r2SCAN with HSE06 band edges predicts that a sulfur antisite on the zinc site in S3SeZn4 (P-43m) has a number of unpaired electrons in the +2 charge state of 0.00, a number of unpaired electrons in the +1 charge state of 1, a number of unpaired electrons in the 0 charge state of 0.00, a number of unpaired electrons in the -1 charge state of 1 and a number of unpaired electrons in the -2 charge state of 0.00.

r2SCAN meta-GGA predicts that Pb2CmSbO6 (C2/c) has an electric field gradient (EFG) Vzz at lead nuclei of -17.3 ×10²¹ V/m², an electric field gradient asymmetry η at the lead nucleus of 0.36, an electric field gradient (EFG) Vzz at antimony nuclei of 3.88 ×10²¹ V/m², an electric field gradient asymmetry η at the antimony nucleus of 0.28, a Sb quadrupolar coupling magnitude of 50.9 MHz and a highest Sb NQR frequency of 15.0 MHz.

r2SCAN with HSE06 band edges predicts that hydrogen at an interstitial site in NaLuS2 (sodium lutetium sulfide) (R-3m) (growth conditions most conducive to defect formation) has an energy of defect formation with the Fermi level at the gap centre of 1.78 eV.

r2SCAN meta-GGA predicts that the Al3CZr5(10-11) surface (P63/mcm) (top layer ZrAl, then ZrAl and ZrAl and, on the other side, top layer Zr, then C) has a mean surface energy γ of 1.96 J m-2 and a mean direction-averaged surface stress (tensile positive) of 1.0 N/m.

DFT-LDA predicts that an aluminum dopant on a tungsten site in WO3 (tungstia) (P-421m) (site fraction 1/8) has a net spin magnetisation per cell of 3 Bohr magnetons and a maximum site-projected spin moment of 1.081 Bohr magnetons.

r2SCAN+rVV10 with HSE06 band edges predicts that a bismuth self-interstitial in BiScTe3 (R3m) (growth conditions most conducive to defect formation) (remark: further charges may be stable) has a charge-state -1 formation energy (EF at the VB maximum) of 3.09 eV.

r2SCAN with HSE06 band edges predicts that a magnesium vacancy in MgSiP2 (magnesium silicon diphosphide) (Pna21) (remark: further charges may be stable) has a number of unpaired electrons in the +2 charge state of 0.00, a number of unpaired electrons in the -1 charge state of 1 and a number of unpaired electrons in the -2 charge state of 0.00.

HSE06 with spin-orbit coupling gives Cd3Se2S (P3m1) a HSE06+SOC band gap of 1.46 eV, a split-off energy Δ0 at the valence-band maximum in HSE06 of 0.341 eV, a spin splitting at the top of the valence band with the HSE06 hybrid functional of 0.000 meV, a HSE06 k-linear spin-splitting coefficient at the VBM of 0.03 eV Å, a Rashba contribution to the spin texture at the valence band edge (HSE06) of 0.00 % and a spin splitting at the bottom of the conduction band with the HSE06 hybrid functional of 0.000 meV.